DFT results

Task: estimate the PBE0 result for BaTeO3 in P21/m.
Answer: formation energy from the elements -1.97 eV per atom